First-principles data

crystal	space group	system	method	remark	result
wurtzite gallium nitride	-	Be–B complex (Be_Ga–B_Ga)	HSE06	-	M_tot (q = 0) 1 μ_B; M_tot (q = -1) 0 μ_B
4H-SiC	P63mc	vacancy of Si next to interstitial H	HSE06	v_Si–H_i can rearrange into a lower defect; another spin is within 0.1 eV	M_tot (q = -1) 2 μ_B